With r2SCAN, we obtain for Sc$_2$Ir in Fd$\bar{3}$m, #227 an imaginary part of the interband dielectric function at 3 eV of 14 and an imaginary part of the interband dielectric function at 5 eV of 8.7. Calculations on TaNiRhPd in Pmmm, #47 with r2SCAN yield an imaginary part of the interband dielectric function at 0.5 eV of 8.0, an imaginary part of the interband dielectric function at 0.75 eV of 14, an imaginary part of the interband dielectric function at 1 eV of 25, an imaginary part of the interband dielectric function at 1.25 eV of 31, an imaginary part of the interband dielectric function at 1.5 eV of 39 and an imaginary part of the interband dielectric function at 2 eV of 46. Calculations on La$_2$AuZn$_2$ in C2/m, #12 with r2SCAN yield an imaginary part of the interband dielectric function at 0.5 eV of 98, an imaginary part of the interband dielectric function at 0.75 eV of 61, an imaginary part of the interband dielectric function at 1 eV of 43, an imaginary part of the interband dielectric function at 1.25 eV of 33, an imaginary part of the interband dielectric function at 1.5 eV of 24 and an imaginary part of the interband dielectric function at 2 eV of 15. With r2SCAN, we obtain for NiIrPt in P4/nmm, #129 an imaginary part of the interband dielectric function at 0.5 eV of 201, an imaginary part of the interband dielectric function at 0.75 eV of 109, an imaginary part of the interband dielectric function at 1 eV of 82, an imaginary part of the interband dielectric function at 1.25 eV of 50, an imaginary part of the interband dielectric function at 1.5 eV of 35 and an imaginary part of the interband dielectric function at 2 eV of 25. With r2SCAN, we obtain for Li$_3$TiPt$_4$ in I4/mmm, #139 an imaginary part of the interband dielectric function at 0.5 eV of 47, an imaginary part of the interband dielectric function at 0.75 eV of 71, an imaginary part of the interband dielectric function at 1 eV of 77, an imaginary part of the interband dielectric function at 1.25 eV of 49, an imaginary part of the interband dielectric function at 1.5 eV of 33 and an imaginary part of the interband dielectric function at 2 eV of 19. With r2SCAN+rVV10, we obtain for HgCdPo$_2$ in R3m, #160 an imaginary part of the interband dielectric function at 0.5 eV of 5.6, an imaginary part of the interband dielectric function at 0.75 eV of 5.6, an imaginary part of the interband dielectric function at 1 eV of 6.4, an imaginary part of the interband dielectric function at 1.25 eV of 6.9, an imaginary part of the interband dielectric function at 1.5 eV of 8.7 and an imaginary part of the interband dielectric function at 2 eV of 12. With r2SCAN, we obtain for Mg4CdIn3 in P4/mmm an imaginary part of the interband dielectric function at 0.5 eV of 41, an imaginary part of the interband dielectric function at 0.75 eV of 12, an imaginary part of the interband dielectric function at 1 eV of 17, an imaginary part of the interband dielectric function at 1.25 eV of 37, an imaginary part of the interband dielectric function at 1.5 eV of 21 and an imaginary part of the interband dielectric function at 2 eV of 24. Calculations on CsCl-type TbTl with r2SCAN yield an imaginary part of the interband dielectric function at 0.5 eV of 19, an imaginary part of the interband dielectric function at 0.75 eV of 34, an imaginary part of the interband dielectric function at 1 eV of 48, an imaginary part of the interband dielectric function at 1.25 eV of 40, an imaginary part of the interband dielectric function at 1.5 eV of 32 and an imaginary part of the interband dielectric function at 2 eV of 25. Calculations on Y$_2$RhPt in Pmc2$_1$, #26 with r2SCAN yield an imaginary part of the interband dielectric function at 3 eV of 14 and an imaginary part of the interband dielectric function at 5 eV of 6.9. Calculations on MgAg$_6$Ga in P4/mmm, #123 with r2SCAN yield an imaginary part of the interband dielectric function at 0.5 eV of 93, an imaginary part of the interband dielectric function at 0.75 eV of 41, an imaginary part of the interband dielectric function at 1 eV of 25, an imaginary part of the interband dielectric function at 1.25 eV of 13, an imaginary part of the interband dielectric function at 1.5 eV of 10 and an imaginary part of the interband dielectric function at 2 eV of 7.3. With r2SCAN, we obtain for Ca$_2$Rh$_2$Ga$_3$ in C2/m, #12 an imaginary part of the interband dielectric function at 3 eV of 13 and an imaginary part of the interband dielectric function at 5 eV of 5.4. Calculations on La$_2$YHfP$_4$ in P2/m, #10 with r2SCAN yield an imaginary part of the interband dielectric function at 3 eV of 9.7 and an imaginary part of the interband dielectric function at 5 eV of 9.6.